DFT results

GAM predicts that Mg2VNi9 (P4/mmm) (remark: doubtful: the average over energy may be far from the value at the Fermi level itself, and can even change the other way) has a density of states within about 0.4 eV of the Fermi level of 0.993 states/eV per atom and a spin polarisation near the Fermi level of -43.82 %.

r²SCAN gives CaCu3S3 (#148) a density of states within about 0.4 eV of the Fermi level of 0.636 states/eV per atom.